Task: estimate the r2SCAN result for α-beryllium dibromide.
Answer: ΔH_f -1.2 eV/atom
Experiment gives BeBr2 (Ibam) a formation enthalpy of -353.5 kJ/mol (298.15 K).

Q: What does LAK give for YB4 (yttrium tetraboride) (P4/mbm, #127)?
A: The ΔH_f is -0.6 eV/atom.
Measurements on it find a formation enthalpy of -0.5425 eV/atom (UB4 type, 298 K, reaction calorimetry with Pt).

Q: What does r2SCAN give for chalcopyrite CdGeP2 (I-42d)?
A: The donor level depth E_C − E_D (hydrogenic model) is 8.2 meV, the effective donor Bohr radius a_D is 66.5 Å and the effective static dielectric constant seen by a point charge is 13.2.

Q: What does r2SCAN+rVV10 give for SrLa2Br8 (C2/m, #12)?
A: The formation energy relative to the convex hull is 52 meV atom⁻¹, the energy of cohesion is 4.31 eV/atom and the density is 4.63 g/cm3.

Q: What does r2SCAN give for ZrPdCuIn (P42/mmc, #131) (remark: doubtful)?
A: The energy per atom referenced to the F-43m atomic arrangement is 15.57 meV atom⁻¹.

Task: estimate the r2SCAN result for a (001)-oriented surface of Ta4Mo3Fe (Pmmm, #47).
Answer: surface energy γ 2.8 J/m2

Task: estimate the HSE06 result for MoZnInF6 (P312, #149).
Answer: lattice parameter a 5.529 Å, length of lattice vector c 6.009 Å, density 4.073 g/cm3 and average nearest-neighbor distance 2.141 Å

Task: estimate the r2SCAN result for Fe2Ni9Ga (P4/mmm).
Answer: ρλ along the worst axis 13.8 ×10⁻¹⁶ Ω m² and spin polarization of the current 65 %

Task: estimate the PBEsol result for Nb3WMo3 (Fmm2, #42) (ε_[010] = -2.25%, uniaxial).
Answer: average volume per atom 16 Å³/atom

Q: What does PBEsol+DMFT at 600 K with a fixed double counting, paramagnetic give for Co2ZnSi (Fm-3m, #225) (double counting: fixed, bands: pbesol, kelvin: 600)?
A: The gap in the paramagnetic DMFT spectral function is 0.0 eV, the ratio of the DMFT effective mass to the band mass is 1.46, the DMFT Sommerfeld coefficient C_el/T per formula unit is 7.0 mJ/(mol K²), the largest long-lived local moment along one axis in paramagnetic DMFT is 0.19 μB and the maximum DMFT instantaneous local moment √⟨m_z²⟩ is 1.33 μB.

Task: estimate the r2SCAN result for Hf3CoCu2Al3 (P-62m).
Answer: interband part of Im ε(ω) at a photon energy of 3 eV 16 and interband part of Im ε(ω) at a photon energy of 5 eV 8.7

Task: estimate the r2SCAN+D3(BJ) result for S (sulphur) (C2/c, #15) (biaxially strained by +0.75% in the (100) plane).
Answer: conduction-band effective mass 0.81 m₀

Task: estimate the PBEsol result for BeCdSi2As4 (I-4, #82) (-2.25% axial strain along [001] at fixed cross-section).
Answer: frequency of the lowest Γ-point optical mode (negative values denote imaginary frequencies) 67.63 1/cm

Task: estimate the r2SCAN + SOC result for K3Au3Bi2 (R-3m).
Answer: spin splitting of the valence band 0.00 meV, spin-splitting coefficient α_VB 0.00 eV Å, spin-splitting energy ΔE (CB) 0.00 meV and CB spin-splitting coefficient α 0.00 eV Å

Task: estimate the r2SCAN + SOC result for hole-type charge carriers in Cd2ZnSe2S (Cmc21, #36).
Answer: peak relaxation-time-normalized power factor at 300 K 5.7 ×10¹⁰ W/(m K² s), peak relaxation-time-normalized power factor at 600 K 20 ×10¹⁰ W/(m K² s) and peak relaxation-time-normalized power factor at 900 K 35 ×10¹⁰ W/(m K² s)

Q: What does r2SCAN give for VCrB2 (Amm2)?
A: The average volume per atom is 9 Å³/atom.

Task: estimate the r2SCAN+rVV10 result for Rb2TiBr4F2 (I4/mmm, #139).
Answer: ab-plane hole mass 0.79 m₀ and m_h* along c 21 m₀

Q: What does HSE06 give for Y4MgN3 (P63/mmc, #194)?
A: The calculated E_gap is 0.0 eV.

Q: What does r2SCAN+rVV10 give for Cs3HF2 (P-3m1, #164)?
A: The in-plane (ab) electron effective mass is 0.48 m₀ and the m_e* along c is 0.80 m₀.

Task: estimate the r2SCAN with HSE06 band edges result for the MgAu/aluminum arsenide (001) contact (remark: this method failed its lab check).
Answer: Schottky barrier height for electrons 1.11 eV and Schottky barrier height for holes 0.88 eV

Q: What does HSE06 give for Sr3CaBr8 (I4/mmm, #139) (+3% axial strain along [001] at fixed cross-section)?
A: The frequency of the lowest Γ-point optical mode (negative values denote imaginary frequencies) is -32.03 1/cm.

Task: estimate the r2SCAN+rVV10 result for C12H13NOS (P21, #4).
Answer: bandgap pressure coefficient α_P -41.2 meV/GPa, calculated slope of E_g versus the natural logarithm of volume 0.41 eV, calculated slope of the minimum direct gap vs. ln(V/V_0) 0.58 eV and B 10.0 GPa

Q: What does r2SCAN+rVV10 shifted to the HSE06 gap give for Cs2Li2CeS4 (C2/m, #12)?
A: The refractive index n for 589 nm light polarised at 6° to the c axis is 2.19, the n (E ∥ b, λ = 589 nm) is 2.40 and the refractive index n for 589 nm light polarised nearly normal to the b–c plane is 2.41.

Task: estimate the G0W0 with spin-orbit coupling result for La10MgTi7O30 (P3).
Answer: calculated E_gap 4.5 eV